Calculated properties

crystal & method & remark & result \\
\hline
amorphous Al₀.₇₆Y₀.₁₂Zr₀.₁₂O₁.₅₆ & r2SCAN+rVV10 & a learned potential made the glass; this method failed its lab check; its conductivities tend to be low & Allen-Feldman thermal conductivity (100 K) 0.491 W/(m K); Allen-Feldman thermal conductivity (150 K) 0.746 W/(m K); Allen-Feldman thermal conductivity (200 K) 0.939 W/(m K); Allen-Feldman thermal conductivity (250 K) 1.08 W/(m K); Allen-Feldman thermal conductivity (400 K) 1.32 W/(m K); Allen-Feldman thermal conductivity (500 K) 1.40 W/(m K) \\
amorphous Ti45Hf31W15Ta9 oxide & r2SCAN+rVV10 & a learned potential made the glass; this method failed its lab check; its conductivities tend to be low & Allen-Feldman thermal conductivity (100 K) 0.383 W/(m K); Allen-Feldman thermal conductivity (150 K) 0.536 W/(m K); Allen-Feldman thermal conductivity (200 K) 0.650 W/(m K); Allen-Feldman thermal conductivity (250 K) 0.735 W/(m K); Allen-Feldman thermal conductivity (400 K) 0.881 W/(m K); Allen-Feldman thermal conductivity (500 K) 0.929 W/(m K) \\
amorphous As₆Ge₁₆S₆₈Sb₁₀ & r2SCAN+rVV10 & a learned potential made the glass; this method failed its lab check; its conductivities tend to be low & Allen-Feldman thermal conductivity (600 K) 0.176 W/(m K) \\
amorphous Sb₁₉Se₃₁Si₃₉Te₁₁ & r2SCAN+rVV10 & a learned potential made the glass; this method failed its lab check; its conductivities tend to be low & Allen-Feldman thermal conductivity (100 K) 0.134 W/(m K); Allen-Feldman thermal conductivity (150 K) 0.145 W/(m K); Allen-Feldman thermal conductivity (200 K) 0.150 W/(m K); Allen-Feldman thermal conductivity (250 K) 0.153 W/(m K); Allen-Feldman thermal conductivity (400 K) 0.157 W/(m K); Allen-Feldman thermal conductivity (500 K) 0.158 W/(m K) \\